Simulation summary

Within r2SCAN+rVV10, Cs4RaSbBr3 (space group R3m) is found to have a unit cell volume (hexagonal axes) of 1193 Å³, a number of atoms in the cell of 27 and a volume per atom of 44.19 Å³.
Within DFT (PBEsol), CoRuAl2 (space group P4/mmm) is found to have a unit cell volume of 49.20 Å³ and a number of atoms in the cell of 4.
Fe2Mn5 (space group Immm) was studied in DFT (PBEsol) (remark: doubtful), where its unit cell volume equals 144.8 Å³ and its number of formula units Z equals 2.
C10H24ClGaN2O2 (space group P-1) was studied in r2SCAN+rVV10, where its unit cell volume (80 atoms) equals 677.6 Å³ and its volume per atom equals 8.470 Å³.